Q: What does the RPA on formation and cohesion (on r2SCAN's orbitals) give for CaCs2Te2 in Ibam?
A: The RPA formation energy is -1.47 eV/atom.

Task: estimate the the RPA on formation and cohesion (on r2SCAN's orbitals) result for PbS2 (lead(IV) sulfide) in P-3m1.
Answer: RPA formation energy -0.04 eV/atom and RPA cohesive energy 2.87 eV/atom